{"compound": "Ta3Ag gate electrode on a-Al2O3", "method": "r²SCAN", "remark": "a learned potential made the glass", "separated-electrode WF [eV]": 3.858, "work of adhesion W_ad for rigid separation [J m-2]": 1.638}
{"compound": "largely disordered Ni3La gate electrode on a-ZrO2, with 7 O/nm² at the interface", "method": "r²SCAN", "remark": "a learned potential made the glass", "separated-electrode WF [eV]": 3.028}
{"compound": "crystalline Ti3VN4 gate electrode on a-HfO2, with 7 O/nm² at the interface", "method": "r²SCAN", "remark": "a learned potential made the glass", "separated-electrode WF [eV]": 6.600}
{"compound": "crystalline NbAlN2 gate electrode on a-HfSiO4, with 7 O/nm² at the interface", "method": "r²SCAN", "remark": "a learned potential made the glass", "separated-electrode WF [eV]": 5.427}
{"compound": "MnRu gate electrode on a-Al2O3", "method": "r²SCAN", "remark": "a learned potential made the glass", "separated-electrode WF [eV]": 4.43, "work of adhesion W_ad for rigid separation [J m-2]": 1.62}
{"compound": "crystalline Rh3Nb on amorphous ZrO2 with 2 O/nm² between them", "method": "r²SCAN", "remark": "a learned potential made the glass", "separated-electrode WF [eV]": 5.018, "work of adhesion W_ad for rigid separation [J m-2]": 3.624}
{"compound": "BaSn on amorphous ZrO2", "method": "r²SCAN", "remark": "a learned potential made the glass", "separated-electrode WF [eV]": 2.361, "work of adhesion W_ad for rigid separation [J m-2]": 2.121}
{"compound": "Bi3Ir gate electrode on a-Al2O3", "method": "r²SCAN", "remark": "a learned potential made the glass", "separated-electrode WF [eV]": 3.989, "work of adhesion W_ad for rigid separation [J m-2]": 0.177}
{"compound": "Zn3Si gate electrode on a-ZrO2", "method": "r²SCAN", "remark": "a learned potential made the glass", "separated-electrode WF [eV]": 4.234, "work of adhesion W_ad for rigid separation [J m-2]": 1.069}